Calculated properties

Calculations on Na₂Sb₂(C₂O₄)F₆ [C2/c] with r²SCAN yield a vibrational entropy (50 K) of 48 J/(mol K), a vibrational entropy (100 K) of 133 J/(mol K), a vibrational entropy (200 K) of 280 J/(mol K), a vibrational entropy (298 K) of 392 J/(mol K), a vibrational entropy (600 K) of 624 J/(mol K) and a vibrational entropy (1000 K) of 813 J/(mol K).
With r2SCAN+U, we obtain for Sr₆MnIn(BO₃)₆ [P1̄] a vibrational entropy (50 K) of 38 J/(mol K), a vibrational entropy (100 K) of 154 J/(mol K), a vibrational entropy (200 K) of 394 J/(mol K), a vibrational entropy (298 K) of 589 J/(mol K), a vibrational entropy (600 K) of 1024 J/(mol K) and a vibrational entropy (1000 K) of 1395 J/(mol K).
With r2SCAN+rVV10, we obtain for ytterbium(II) bromide (YbBr2) [Pbca] a vibrational entropy (50 K) of 27.3 J/(mol K), a vibrational entropy (100 K) of 64.5 J/(mol K), a vibrational entropy (200 K) of 111.6 J/(mol K), a vibrational entropy (298 K) of 140.4 J/(mol K), a vibrational entropy (600 K) of 192.3 J/(mol K) and a vibrational entropy (1000 K) of 230.4 J/(mol K).
Calculations on C₃F₄ [Pbcn] with r2SCAN+rVV10 yield a vibrational entropy (50 K) of 18.9 J/(mol K), a vibrational entropy (100 K) of 49.0 J/(mol K), a vibrational entropy (200 K) of 98.0 J/(mol K), a vibrational entropy (298 K) of 135.8 J/(mol K), a vibrational entropy (600 K) of 223.3 J/(mol K) and a vibrational entropy (1000 K) of 300.3 J/(mol K).
Calculations on YAgTeSe [Cmm2] with r2SCAN+rVV10 yield a vibrational entropy (50 K) of 34.0 J/(mol K), a vibrational entropy (100 K) of 79.6 J/(mol K), a vibrational entropy (200 K) of 140.8 J/(mol K), a vibrational entropy (298 K) of 178.8 J/(mol K), a vibrational entropy (600 K) of 247.6 J/(mol K) and a vibrational entropy (1000 K) of 298.4 J/(mol K).
Calculations on MgBe2P2 [P-3m1] with r²SCAN yield a vibrational entropy (50 K) of 2.5 J/(mol K), a vibrational entropy (100 K) of 16.5 J/(mol K), a vibrational entropy (200 K) of 56.5 J/(mol K), a vibrational entropy (298 K) of 92.5 J/(mol K), a vibrational entropy (600 K) of 169.5 J/(mol K) and a vibrational entropy (1000 K) of 231.0 J/(mol K).
Calculations on BGGS (BaGa2GeS6) [P1] with r²SCAN yield a vibrational entropy (50 K) of 43 J/(mol K), a vibrational entropy (100 K) of 113 J/(mol K), a vibrational entropy (200 K) of 229 J/(mol K), a vibrational entropy (298 K) of 313 J/(mol K), a vibrational entropy (600 K) of 478 J/(mol K) and a vibrational entropy (1000 K) of 603 J/(mol K).
Calculations on CsP4N7 [Pnma] with r²SCAN yield a vibrational entropy (50 K) of 10 J/(mol K), a vibrational entropy (100 K) of 35 J/(mol K), a vibrational entropy (200 K) of 96 J/(mol K), a vibrational entropy (298 K) of 155 J/(mol K), a vibrational entropy (600 K) of 302 J/(mol K) and a vibrational entropy (1000 K) of 437 J/(mol K).
With r2SCAN+rVV10, we obtain for Ag₂ZnSnTeS₃ [Cm] a vibrational entropy (50 K) of 62.4 J/(mol K), a vibrational entropy (100 K) of 134.4 J/(mol K), a vibrational entropy (200 K) of 240.8 J/(mol K), a vibrational entropy (298 K) of 312.8 J/(mol K), a vibrational entropy (600 K) of 447.2 J/(mol K) and a vibrational entropy (1000 K) of 548.0 J/(mol K).
With r²SCAN, we obtain for ScCuSi [P6̄2m] a vibrational entropy (50 K) of 4.2 J/(mol K), a vibrational entropy (100 K) of 20.1 J/(mol K), a vibrational entropy (200 K) of 54.0 J/(mol K), a vibrational entropy (298 K) of 79.5 J/(mol K), a vibrational entropy (600 K) of 129.0 J/(mol K) and a vibrational entropy (1000 K) of 166.5 J/(mol K).
With r2SCAN+rVV10, we obtain for ScAsS₃ [Pnma] a vibrational entropy (50 K) of 15.0 J/(mol K), a vibrational entropy (100 K) of 44.0 J/(mol K), a vibrational entropy (200 K) of 101.0 J/(mol K), a vibrational entropy (298 K) of 143.5 J/(mol K), a vibrational entropy (600 K) of 226.0 J/(mol K) and a vibrational entropy (1000 K) of 288.5 J/(mol K).
With r²SCAN, we obtain for SrPdPt₂O₆ [Cmmm] a vibrational entropy (50 K) of 12 J/(mol K), a vibrational entropy (100 K) of 47 J/(mol K), a vibrational entropy (200 K) of 121 J/(mol K), a vibrational entropy (298 K) of 188 J/(mol K), a vibrational entropy (600 K) of 336 J/(mol K) and a vibrational entropy (1000 K) of 457 J/(mol K).
With r²SCAN, we obtain for La₃SiN₄F [Pnma] a vibrational entropy (50 K) of 17.1 J/(mol K), a vibrational entropy (100 K) of 62.1 J/(mol K), a vibrational entropy (200 K) of 145.8 J/(mol K), a vibrational entropy (298 K) of 211.5 J/(mol K), a vibrational entropy (600 K) of 347.4 J/(mol K) and a vibrational entropy (1000 K) of 457.2 J/(mol K).
With r2SCAN+rVV10, we obtain for Ba₂AuSe [Pmmn] a vibrational entropy (50 K) of 46.4 J/(mol K), a vibrational entropy (100 K) of 100.8 J/(mol K), a vibrational entropy (200 K) of 165.6 J/(mol K), a vibrational entropy (298 K) of 204.4 J/(mol K), a vibrational entropy (600 K) of 274.0 J/(mol K) and a vibrational entropy (1000 K) of 324.8 J/(mol K).
Calculations on Zn₃Mn₉O₁₆ [P4̄m2] with r2SCAN+U yield a vibrational entropy (50 K) of 22 J/(mol K), a vibrational entropy (100 K) of 104 J/(mol K), a vibrational entropy (200 K) of 314 J/(mol K), a vibrational entropy (298 K) of 504 J/(mol K), a vibrational entropy (600 K) of 924 J/(mol K) and a vibrational entropy (1000 K) of 1266 J/(mol K).
Calculations on Sr2MgOsO6 [I4/m] with r²SCAN yield a vibrational entropy (50 K) of 17 J/(mol K), a vibrational entropy (100 K) of 62 J/(mol K), a vibrational entropy (200 K) of 151 J/(mol K), a vibrational entropy (298 K) of 224 J/(mol K), a vibrational entropy (600 K) of 377 J/(mol K) and a vibrational entropy (1000 K) of 499 J/(mol K).
With r²SCAN, we obtain for HfTiN₂ [I4₁/amd] a vibrational entropy (50 K) of 3.6 J/(mol K), a vibrational entropy (100 K) of 18.4 J/(mol K), a vibrational entropy (200 K) of 50.4 J/(mol K), a vibrational entropy (298 K) of 78.0 J/(mol K), a vibrational entropy (600 K) of 138.4 J/(mol K) and a vibrational entropy (1000 K) of 187.2 J/(mol K).
With r²SCAN, we obtain for TmRh₃C [Pm3̄m] a vibrational entropy (50 K) of 16.0 J/(mol K), a vibrational entropy (100 K) of 56.0 J/(mol K), a vibrational entropy (200 K) of 118.0 J/(mol K), a vibrational entropy (298 K) of 161.0 J/(mol K), a vibrational entropy (600 K) of 243.0 J/(mol K) and a vibrational entropy (1000 K) of 305.5 J/(mol K).
With r2SCAN+U, we obtain for Y₂NiRuO₆ [P2₁/c] a vibrational entropy (50 K) of 9 J/(mol K), a vibrational entropy (100 K) of 43 J/(mol K), a vibrational entropy (200 K) of 123 J/(mol K), a vibrational entropy (298 K) of 194 J/(mol K), a vibrational entropy (600 K) of 346 J/(mol K) and a vibrational entropy (1000 K) of 468 J/(mol K).
Calculations on Zn₂HfO₄ [C2/m] with r²SCAN yield a vibrational entropy (50 K) of 13.3 J/(mol K), a vibrational entropy (100 K) of 43.4 J/(mol K), a vibrational entropy (200 K) of 103.6 J/(mol K), a vibrational entropy (298 K) of 153.3 J/(mol K), a vibrational entropy (600 K) of 260.4 J/(mol K) and a vibrational entropy (1000 K) of 345.8 J/(mol K).
With r²SCAN, we obtain for SrEr₂S₄ [Pnma] a vibrational entropy (50 K) of 25.2 J/(mol K), a vibrational entropy (100 K) of 78.4 J/(mol K), a vibrational entropy (200 K) of 168.0 J/(mol K), a vibrational entropy (298 K) of 231.0 J/(mol K), a vibrational entropy (600 K) of 347.9 J/(mol K) and a vibrational entropy (1000 K) of 436.1 J/(mol K).
Calculations on Ca₂PtGaO₆ [P2₁/c] with r²SCAN yield a vibrational entropy (50 K) of 8 J/(mol K), a vibrational entropy (100 K) of 41 J/(mol K), a vibrational entropy (200 K) of 123 J/(mol K), a vibrational entropy (298 K) of 194 J/(mol K), a vibrational entropy (600 K) of 346 J/(mol K) and a vibrational entropy (1000 K) of 468 J/(mol K).
Calculations on potassium hexafluoropalladate(IV) (K2PdF6) [P3̄m1] with r²SCAN yield a vibrational entropy (50 K) of 28.8 J/(mol K), a vibrational entropy (100 K) of 85.5 J/(mol K), a vibrational entropy (200 K) of 182.7 J/(mol K), a vibrational entropy (298 K) of 254.7 J/(mol K), a vibrational entropy (600 K) of 397.8 J/(mol K) and a vibrational entropy (1000 K) of 509.4 J/(mol K).
Calculations on Ag₂SiTe₃ [Cmc2₁] with r2SCAN+rVV10 yield a vibrational entropy (50 K) of 61.8 J/(mol K), a vibrational entropy (100 K) of 126.6 J/(mol K), a vibrational entropy (200 K) of 213.0 J/(mol K), a vibrational entropy (298 K) of 268.2 J/(mol K), a vibrational entropy (600 K) of 370.2 J/(mol K) and a vibrational entropy (1000 K) of 445.8 J/(mol K).
With r2SCAN+rVV10, we obtain for chromium silicon telluride (CrSiTe3) [R3̄] a vibrational entropy (50 K) of 26.0 J/(mol K), a vibrational entropy (100 K) of 69.5 J/(mol K), a vibrational entropy (200 K) of 135.5 J/(mol K), a vibrational entropy (298 K) of 180.0 J/(mol K), a vibrational entropy (600 K) of 263.5 J/(mol K) and a vibrational entropy (1000 K) of 326.5 J/(mol K).
Calculations on Bi₄SnSe₇ [P3̄m1] with r2SCAN+rVV10 yield a vibrational entropy (50 K) of 102 J/(mol K), a vibrational entropy (100 K) of 247 J/(mol K), a vibrational entropy (200 K) of 433 J/(mol K), a vibrational entropy (298 K) of 550 J/(mol K), a vibrational entropy (600 K) of 756 J/(mol K) and a vibrational entropy (1000 K) of 908 J/(mol K).
Calculations on strontium pyrotantalate (Sr2Ta2O7) [C2/m] with r²SCAN yield a vibrational entropy (50 K) of 28 J/(mol K), a vibrational entropy (100 K) of 82 J/(mol K), a vibrational entropy (200 K) of 183 J/(mol K), a vibrational entropy (298 K) of 262 J/(mol K), a vibrational entropy (600 K) of 428 J/(mol K) and a vibrational entropy (1000 K) of 561 J/(mol K). In the lab, Sr2Ta2O7 (Cmcm) shows a standard entropy of 245.41 J/(mol K) (298.15 K, heat capacity integration).
With r²SCAN, we obtain for SrAgAs [P6̄2m] a vibrational entropy (50 K) of 21.6 J/(mol K), a vibrational entropy (100 K) of 56.1 J/(mol K), a vibrational entropy (200 K) of 102.3 J/(mol K), a vibrational entropy (298 K) of 131.1 J/(mol K), a vibrational entropy (600 K) of 182.7 J/(mol K) and a vibrational entropy (1000 K) of 220.8 J/(mol K).
Calculations on CsErCdTe₃ [Cmcm] with r2SCAN+rVV10 yield a vibrational entropy (50 K) of 64.8 J/(mol K), a vibrational entropy (100 K) of 142.2 J/(mol K), a vibrational entropy (200 K) of 237.0 J/(mol K), a vibrational entropy (298 K) of 295.2 J/(mol K), a vibrational entropy (600 K) of 399.0 J/(mol K) and a vibrational entropy (1000 K) of 475.2 J/(mol K).
Calculations on manganic sulfate (Mn2(SO4)3) [R3̄] with r2SCAN+U yield a vibrational entropy (50 K) of 20 J/(mol K), a vibrational entropy (100 K) of 73 J/(mol K), a vibrational entropy (200 K) of 184 J/(mol K), a vibrational entropy (298 K) of 280 J/(mol K), a vibrational entropy (600 K) of 503 J/(mol K) and a vibrational entropy (1000 K) of 699 J/(mol K).
With r²SCAN, we obtain for K2SrP2O6 [C2/m] a vibrational entropy (50 K) of 24 J/(mol K), a vibrational entropy (100 K) of 85 J/(mol K), a vibrational entropy (200 K) of 185 J/(mol K), a vibrational entropy (298 K) of 260 J/(mol K), a vibrational entropy (600 K) of 418 J/(mol K) and a vibrational entropy (1000 K) of 548 J/(mol K).
With r²SCAN, we obtain for ZnGaAlSe₄ [I4̄] a vibrational entropy (50 K) of 28.7 J/(mol K), a vibrational entropy (100 K) of 84.0 J/(mol K), a vibrational entropy (200 K) of 174.3 J/(mol K), a vibrational entropy (298 K) of 236.6 J/(mol K), a vibrational entropy (600 K) of 353.5 J/(mol K) and a vibrational entropy (1000 K) of 441.7 J/(mol K).